Computed values

r2SCAN with HSE06's shift predicts that amorphous 25Ta2O5-22.1La2O3-39.7TiO2-13.2SiO2 (mol%) (remark: a learned potential made the glass) has a computed Tauc gap of 4.488 eV and a refractive index at 633 nm of 2.084. r2SCAN with HSE06's shift gives amorphous 51GeO2-49TiO2 (mol%) (remark: a learned potential made the glass) a computed Tauc gap of 4.513 eV and a refractive index at 633 nm of 1.944. r2SCAN with HSE06's shift predicts that amorphous 55GeO2-28ZrO2-17SiO2 (mol%) (remark: a learned potential made the glass) has a computed Tauc gap of 5.290 eV and a refractive index at 633 nm of 1.765. r2SCAN with HSE06's shift gives amorphous Sb32Ge20Te48 (remark: a learned potential made the glass; this method failed a lab check: Tauc gap, between like materials) a computed Tauc gap of 0.451 eV. r2SCAN with HSE06's shift predicts that amorphous 61.3Al2O3-30.6SiO2-8.1ZrO2 (mol%) (remark: a learned potential made the glass) has a computed Tauc gap of 5.533 eV and a refractive index at 633 nm of 1.684. r2SCAN with HSE06's shift predicts that amorphous 25Ta2O5-50ZrO2-25GeO2 (mol%) (remark: a learned potential made the glass) has a computed Tauc gap of 4.946 eV and a refractive index at 633 nm of 2.059. r2SCAN with HSE06's shift gives amorphous 47.1La2O3-26.5SiO2-26.5ZrO2 (mol%) (remark: a learned potential made the glass) a computed Tauc gap of 5.324 eV and a refractive index at 633 nm of 1.995. r2SCAN with HSE06's shift gives amorphous 45.6In2O3-29.8Ga2O3-24.6WO3 (mol%) (remark: a learned potential made the glass) a computed Tauc gap of 3.210 eV and a refractive index at 633 nm of 2.026. r2SCAN with HSE06's shift predicts that amorphous Ge35Te52S13 (remark: a learned potential made the glass; this method failed a lab check: Tauc gap, between like materials) has a computed Tauc gap of 0.585 eV. r2SCAN with HSE06's shift gives amorphous 33.1Al2O3-42.5SiO2-14.2B2O3-10.2P2O5 (mol%) (remark: a learned potential made the glass) a computed Tauc gap of 6.824 eV and a refractive index at 633 nm of 1.518. r2SCAN with HSE06's shift gives amorphous Ga59Al23W13Sn5 oxide (remark: a learned potential made the glass) a computed Tauc gap of 4.394 eV and a refractive index at 633 nm of 1.856. r2SCAN with HSE06's shift predicts that amorphous Si58Al42 oxynitride with 28% N (remark: a learned potential made the glass) has a computed Tauc gap of 5.597 eV and a refractive index at 633 nm of 1.722.